First-principles data

According to SCAN+rVV10, TaAuZn2 in Fm-3m has a formation energy per atom of 0.15 eV per atom.

At the r2SCAN+SOC level, trigonal KIrS₂ in P-3m1 (remark: doubtful: it includes the strain energy of another functional's geometry) shows a formation energy per atom of -0.89 eV per atom.

According to optB88-vdW, orthorhombic V₆MoW₃ in Amm2 (remark: doubtful: it includes the strain energy of another functional's geometry) has a formation energy per atom of -0.08 eV per atom.

According to r2SCAN+rVV10, monoclinic OsICl₆ in C2/m has a formation energy per atom of -0.54 eV per atom.

At the r2SCAN+U+rVV10 level, monoclinic VSbF₂ in C2/m shows a formation energy per atom of -1.95 eV per atom.

At the r2SCAN+rVV10 level, cubic SrLa₂O₄ in Fd-3m shows a formation energy per atom of -3.44 eV per atom.

According to r2SCAN meta-GGA, orthorhombic CuSi₂ in Pmma has a formation energy per atom of 0.01 eV per atom.

According to r2SCAN+rVV10, a random alloy of CdₓZn₁₋ₓS (x = 0.625) in P6₃mc has a formation energy per atom of -0.84 eV per atom.

At the r2SCAN+rVV10 level, monoclinic C₄H₅CuN₂S₃ in P2₁/c shows a formation energy per atom of -0.04 eV per atom.

At the r2SCANh level, rhombohedral Zn₂GeO₄ in R-3 shows a formation energy per atom of -1.77 eV per atom.

According to r2SCAN meta-GGA, tetragonal CaMg₃₀NbO₃₂ in P4/mmm has a formation energy per atom of -2.89 eV per atom.

According to r2SCAN+rVV10, orthorhombic Pd₂As in Cmc2₁ has a formation energy per atom of -0.39 eV per atom.